LDA predicts that C2H6N10S2 (space group P-1) (+1% biaxial strain in the (001) plane) has a calculated minimum direct band gap of 2.300 eV. DD-RSH-CAM predicts that SrMgSn2O6 (space group R3) has a calculated minimum direct band gap of 5.714 eV. AM05 predicts that 2H-CuAlO2 has a calculated minimum direct band gap of 2.633 eV. LAK predicts that SrZrN2 (space group I-42d) (at 3 GPa) has a calculated minimum direct band gap of 3.251 eV.